DFT results

## IrSn2 [Fm-3m]
PET-MAD (a learned potential that was trained on r2SCAN), at its own relaxed structure and not DFT's results
volume of the conventional unit cell (12 atoms): 258.8 Å³
volume per atom: 21.57 Å³

## TaNbC2 [R-3m]
PET-OMat-S (machine-learned potential) results
unit cell volume (hexagonal axes): 136.0 Å³
number of atoms in the cell: 12
volume per atom: 11.33 Å³